We ran r2SCAN on Cd2Zn3S4Se (R3m) and found that its unit cell volume (hexagonal axes) is 673.1 Å³ and its number of formula units Z is 3.
We ran SevenNet-0 (machine-learned potential) on AgGe2LaMg (F222) and found that its cell volume (20 atoms) is 435.1 Å³ and its volume per atom is 21.75 Å³.
We ran r2SCAN on NaBaAgVSe4 (I-4) and found that its unit cell volume (16 atoms) is 439.8 Å³.
We ran r2SCAN+rVV10 on GdTiO3 (Pnma) and found that its cell volume (Z = 4) is 232.8 Å³ and its volume per atom is 11.64 Å³.
We ran r2SCAN+D3(BJ) on AlGaSSe2 (Cm) and found that its cell volume is 218.1 Å³ and its number of formula units Z is 2.
When KSbSr (P4/nmm) is calculated with LAK, the volume of the conventional unit cell (6 atoms) is 268.2 Å³.
We ran r2SCAN on BaGaNiPd (R3m) and found that its unit cell volume (hexagonal axes) is 268.3 Å³ and its number of formula units Z is 3.
We ran LDA on BaAu2PAs (I4mm) and found that its unit cell volume is 210.5 Å³, its number of formula units Z is 2 and its volume per atom is 21.05 Å³.
We ran PBEsol on Al3Ga4InP6Sb2 (Pm) and found that its cell volume is 365.3 Å³ and its number of formula units Z is 1.
We ran PET-MAD-S 1.6 (machine-learned potential) on AlMg4Sb (R-3m) and found that its conventional cell volume (hexagonal axes) is 449.5 Å³ and its number of formula units Z is 3.
When Ga2GeO6Zn (P-6m2) is calculated with MACE-MPA-0 (machine-learned potential), the unit cell volume is 113.6 Å³ and the number of formula units Z is 1.
When BaIrO6Os (Imma) is calculated with r2SCAN, the unit cell volume is 499.0 Å³ and the number of formula units Z is 4.
We ran PBEsol on In2AlAs3 (P3m1) and found that its unit cell volume is 157.8 Å³ and its number of atoms in the cell is 6.
When Cl4IK3 (P-3m1) is calculated with PBE, the unit-cell volume is 294.3 Å³, the number of formula units Z is 1 and the volume per atom is 36.79 Å³.
We ran r2SCAN+U on LuO3Y (R-3) and found that its conventional cell volume (hexagonal axes, Z = 6) is 422.1 Å³.
When AgCuS (P4/nmm) is calculated with r2SCAN, the cell volume (Z = 2) is 95.64 Å³.